Computed values

CsNaPtAs₂ (space group Cmcm) by HSE -> calculated minimum direct band gap 1.18 eV, calculated band gap in the presence of spin-orbit coupling 0.91 eV, calculated min. direct gap (incl. SOC) 1.15 eV
Li3AuO2 (space group P42/mnm) by r²SCAN -> calculated minimum direct band gap 3.05 eV, calculated band gap in the presence of spin-orbit coupling 2.84 eV
K₂AgRhCl₆ (space group P3̄m1) by HSE -> calculated minimum direct band gap 2.92 eV, calculated band gap in the presence of spin-orbit coupling 2.82 eV
Na2HoYS4 (space group P2/m) by HSE (remark: 4f levels left out) -> calculated minimum direct band gap 3.24 eV
Li₂PtO₂ (space group Immm) by HSE -> calculated minimum direct band gap 3.80 eV, calculated band gap in the presence of spin-orbit coupling 3.51 eV, density 7.69 g/cm³, E_compound − E_competing phases -16 meV atom⁻¹
Y₄CoCr₃O₁₂ (space group P1̄) by HSE -> calculated minimum direct band gap 3.26 eV
monoclinic bismuth oxide by GW (G₀W₀@r²SCAN) -> calculated minimum direct band gap 3.75 eV, quasi-particle pole strength at the valence band top 0.76, quasiparticle weight at the conduction band minimum 0.81, calculated band gap in the presence of spin-orbit coupling 3.27 eV, calculated min. direct gap (incl. SOC) 3.41 eV [experimental value: band gap = 2.8 eV (approximate); Bi2O3 (β, tetragonal, P-421c): band gap = 2.58 eV]
HgIn₄P₄S (space group R3m) by HSE -> calculated minimum direct band gap 1.17 eV, calculated band gap in the presence of spin-orbit coupling 1.13 eV, calculated min. direct gap (incl. SOC) 1.13 eV
RbInSnF₆ (space group P312) by HSE -> calculated minimum direct band gap 5.15 eV, calculated band gap in the presence of spin-orbit coupling 4.77 eV, calculated min. direct gap (incl. SOC) 5.12 eV
B20 osmium monosilicide by optB88-vdW -> calculated minimum direct band gap 0.51 eV [experimental value: band gap = 0.34 eV (direct)]
HgInNpI₆ (space group P312) by r²SCAN+U -> calculated minimum direct band gap 1.40 eV, calculated band gap in the presence of spin-orbit coupling 1.17 eV
LiGa₅S₈ (space group C2) by HSE -> calculated minimum direct band gap 2.84 eV, calculated band gap in the presence of spin-orbit coupling 2.83 eV
Na₄(O₂)F₆ (space group P1̄) by HSE -> calculated minimum direct band gap 1.51 eV, calculated band gap in the presence of spin-orbit coupling 1.43 eV
CoVO₄ (space group Cmcm) by r²SCANh -> calculated minimum direct band gap 2.62 eV, density 4.58 g/cm³, E_compound − E_competing phases 24 meV atom⁻¹
BaLaBi₂Se₆ (space group P2₁/c) by HSE -> calculated minimum direct band gap 1.44 eV, calculated band gap in the presence of spin-orbit coupling 0.58 eV, calculated min. direct gap (incl. SOC) 1.10 eV
ordered LaAs₀.₂₅P₀.₇₅ (space group Pm3̄m) by HSE -> calculated minimum direct band gap 0.08 eV
C₁₂H₁₂CuN₂O₈ (space group P1̄) by r²SCAN+rVV10 -> calculated minimum direct band gap 1.71 eV
C₆H₅BF₂O₂ (space group P2₁/c) by r²SCAN+rVV10 -> calculated minimum direct band gap 3.75 eV
BaSm₂CoO₅ (space group Imm2) by HSE (remark: 4f levels left out) -> calculated minimum direct band gap 3.18 eV
CsYSiO₄ (space group P2₁/m) by r²SCAN -> calculated minimum direct band gap 5.33 eV
InSnVCl₆ (space group P312) by HSE -> calculated minimum direct band gap 1.71 eV, calculated band gap in the presence of spin-orbit coupling 1.65 eV
C₆H₁₄CuN₄O₁₂ (space group P1̄) by HSE -> calculated minimum direct band gap 4.29 eV
V₂O₃F (space group Amm2) by HSE -> calculated minimum direct band gap 2.17 eV
Li2NpCl6 (space group P42/mnm) by HSE -> calculated minimum direct band gap 3.47 eV
RaBaCuScO₃Te (space group P4/nmm) by HSE -> calculated minimum direct band gap 2.14 eV, calculated band gap in the presence of spin-orbit coupling 1.91 eV
Ag₃BeF₅ (space group I4/mcm) by HSE -> calculated minimum direct band gap 2.72 eV, calculated band gap in the presence of spin-orbit coupling 2.57 eV, calculated min. direct gap (incl. SOC) 2.57 eV
Ge₃P₄ (space group P4̄3m) by HSE -> calculated minimum direct band gap 0.82 eV, density 3.99 g/cm³, E_compound − E_competing phases 54 meV atom⁻¹
palladium metaarsenate (PdAs₂O₆) (space group P3̄1m) by HSE -> calculated minimum direct band gap 3.53 eV
tetragonal germanium disulfide (space group I4̄2d) by HSE -> calculated minimum direct band gap 3.84 eV, calculated band gap in the presence of spin-orbit coupling 3.57 eV [experimental value: GeS2 (phase not stated): band gap = 3.4 eV]
Mg2HfO4 (space group C2/m) by HSE -> calculated minimum direct band gap 5.49 eV, calculated band gap in the presence of spin-orbit coupling 5.48 eV, calculated min. direct gap (incl. SOC) 5.48 eV
K2Na2Tc2O3(PO4)2 (space group R32) by HSE -> calculated minimum direct band gap 3.09 eV, density 3.34 g/cm³, E_compound − E_competing phases 47 meV atom⁻¹
Sr6V9O2S22 (space group P-1) by HSE -> calculated minimum direct band gap 1.08 eV